DFT results

FeTiO3 (P-1); r2SCAN+U; mass per unit volume: 4.74 g/cm3; decomposition energy ΔEd (compound minus competing phases): -15 meV/atom; vs experimental value: FeTiO3 (ilmenite, R-3): density = 4.7 g/cm³ (specific gravity)
Zr2Be2Cd (Cmmm); r²SCAN; average interband ε₂ between 800 and 2500 nm: 30
Nb3Au2 (I4/mmm); r²SCAN; average linear thermal expansion coefficient at 1000 K: 9.2 ppm/°C; average linear thermal expansion coefficient at 1300 K: 9.3 ppm/°C
CuC2O2N2H10Cl2 (P-1); HSE06; magnitude of the largest Cu magnetic moment within atomic spheres: 0.69 μ_B
Sb2S3 (001) (C2/m), terminated by S over Sb, from the bulk band edges; r2SCAN+rVV10; E_vac − E_CBM: 4.67 eV
Ag2CuPS4 (I-4); r²SCAN; stiffness coefficient c11: 89.7 GPa; stiffness coefficient c12: 63.4 GPa; stiffness coefficient c13: 57.3 GPa; stiffness coefficient c33: 73.6 GPa; stiffness coefficient c44: 11.8 GPa; stiffness coefficient c66: 22.8 GPa
GaAlNAs (R3m), +3.6% shear strain between [0001] and [11-20]; r²SCAN; DOS within ~0.2 eV of EF: 0.100 states/eV per atom; orientationally averaged unscreened plasma frequency: 1.801 eV; direction-averaged ρλ: 71.81 10⁻¹⁶ Ω m²; energy relative to the unstrained structure: 3.206 meV/atom; tangential stress: 1.762 GPa
GaAl3As2PSb (Pm), +1% biaxial strain in the (001) plane; r²SCAN; average volume per atom: 24.2 Å^3/atom
Ba3Sr2Sb3 (P6_3/mcm); r2SCAN+rVV10; Vzz at the Ba nucleus: -8.20 ×10²¹ V/m²; EFG asymmetry parameter η at the Ba site: 0.41; unsigned quadrupole coupling constant (QCC) of Ba: 46.8 MHz; highest pure quadrupole resonance frequency of barium: 24.1 MHz; Vzz at the Sr nucleus: 1.07 ×10²¹ V/m²; EFG asymmetry parameter η at the Sr site: 0.00
CdSe1−xTex (x = 0.75) (P6_3mc), random substitutional alloy; HSE06; calculated Eg (with SOC): 1.26 eV; calculated band-gap bowing: 0.63 eV
hexagonal La2O3 (P-3m1), vacancy of La next to interstitial H; r²SCAN (remark: the host may rearrange around v_La–H_i(+1); the host may rearrange around v_La(0)); binding energy of the complex for V_La^{0} + H_i^{1+} -> (V_La–H_i)^{1+} (isolated defects minus complex): 1.17 eV
CrRuP (P-62m); r²SCAN; first-neighbor distance r(Ru–P): 2.32 Å; first-neighbor distance r(Cr–P): 2.49 Å